Simulation summary

At the a search for hops corrected in HSE06 (with a learned potential, which alone relaxed some or all structures) level, beta-SO3 (ion: H, by: interstitial, directions: 3) (remark: here with no correction for the supercell's size) shows a migration barrier for interstitial H in all three directions, by HSE06 of 0.22 eV.

According to r2SCAN, Ru1 Ta2 Zr2 [I4/mmm] has a field gradient Vzz (Zr) of -2.39 ×10²¹ V/m², a field gradient's asymmetry (Zr) of 0.00, a quadrupole coupling size (Zr) of 10.2 MHz, a highest NQR line (Zr) of 3.05 MHz, a field gradient Vzz (Ta) of 18.8 ×10²¹ V/m² and a field gradient's asymmetry (Ta) of 0.00.

According to r2SCAN+rVV10, cubic RuO4 has an elastic constant (C11) of 34.3 GPa, an elastic constant (C12) of 8.4 GPa and an elastic constant (C44) of 11.6 GPa.

At the r2SCAN level, the (100) surface of alpha-TeO2 [P41212] (ending in Te over O) shows an outer atoms move out from slab middle (Te) of -0.17 Å.

According to r2SCAN, TiRhPdSn [I-4m2] has a bulk modulus of 178 GPa.

At the LDA+SOC level, Pb2 Pt1 [Fm-3m] (lattice parameters set to PtIn2 values) shows a density of states within about 0.2 eV of the Fermi level of 0.406 states/eV per atom and a mean Fermi velocity of 8.069 10⁵ m/s.

At the r2SCAN level, O5 Si2 Sr1 [Cmce] (T/K = 600) shows a median speed (heat carriers along the worst direction) of 3.0 km/s and a median lifetime (heat carriers along the worst direction) of 4.5 ps.

At the r2SCAN level, Cu3 Li2 O14 Se4 [C2/c] (T/K = 600) shows a cubic forces at classical thermal displacements percent of harmonic of 24, a four phonon percent of heat carrying phonons scattering of 19 and a tunnelling percent of conductivity of 41.

At the r2SCAN with HSE06 band edges level, a Se_As center in As1 Ca4 O1 P1 [I4mm] (Δμ at the growth limit of lowest defect ΔHf) shows a formation energy with Fermi level in mid gap of -0.26 eV.

According to r2SCAN+rVV10, Mg2 P2 Se6 [R-3] has an elastic constant (C15) of 3.0 GPa.

According to PBEsol, Pt4Pd5Au3 [Cm] has a bulk modulus of 224 GPa.

At the r2SCAN level, Hf1 Zn2 Zr6 [P-1] shows a mean Bader charge (Hf) of -0.17 e, a mean Bader charge (Zr) of 0.42 e and a mean Bader charge (Zn) of -1.16 e.

At the r2SCAN+U level, Y2CoMnO6 [P21/c] (at 600 K) shows a median free path (heat carriers) of 20 nm, a median speed (heat carriers) of 3.5 km/s and a median lifetime (heat carriers) of 4.2 ps.

According to r2SCAN+U, Gd1 Mn1 O6 Sb1 [P312] has a field gradient Vzz (O) of -8.11 ×10²¹ V/m², a field gradient's asymmetry (O) of 0.61, a quadrupole coupling size (O) of 5.02 MHz and a highest NQR line (O) of 1.42 MHz.

According to HSE06, Al1 Au2 Cu9 [P-3m1] has a bulk modulus of 132 GPa.

At the r2SCAN+U+rVV10 level, Co1 Mo1 O6 Te1 [P2_12_12] shows a nearest neighbours (Mo–O) of 1.71 Å, a nearest neighbours (Te–O) of 1.91 Å and a nearest neighbours (Co–O) of 2.07 Å.

At the r2SCAN+U level, Ba2 Mo1 Nd1 O6 [C2/m] shows an elastic constant (C46) of 5.0 GPa.

At the HSE06 level, Ac1 F1 N1 [C2/m] shows a computed least direct gap of 1.60 eV, a computed band gap with spin-orbit coupling of 1.57 eV and a computed least direct gap with spin-orbit coupling of 1.61 eV.

According to r2SCAN, C1 Ca2 Fe2 P2 [C2/m] has an elastic constant (C11) of 180 GPa, an elastic constant (C12) of 25.7 GPa, an elastic constant (C13) of 17.2 GPa, an elastic constant (C22) of 178 GPa, an elastic constant (C23) of 49.7 GPa and an elastic constant (C33) of 124 GPa.

According to r2SCAN, Sr2Ca(BO3)2 [R-3m] has a mean Bader charge (Sr) of 1.64 e, a mean Bader charge (Ca) of 1.60 e, a mean Bader charge (B) of 2.40 e and a mean Bader charge (O) of -1.61 e.

According to r2SCAN+rVV10, P-3m1 PtTe2(0001) on Pbam Pb3O4(100), fit 2 (remark: this method failed a lab check: work of separation) has a work of separation of 0.353 J/m².

At the r2SCAN level, B1 Ga2 Ru3 Sc3 [P-62m] shows a field gradient Vzz (B) of 0.02 ×10²¹ V/m².

At the r2SCAN level, Cr1 Ti1 V1 [I4mm] shows a reflectance (450 nm) of 52 %, a reflectance (550 nm) of 52 %, a reflectance (633 nm) of 53 % and a reflectance (650 nm) of 54 %.

According to r2SCAN, NbMo7Si16 [P4/mmm] has a bulk modulus of 214 GPa.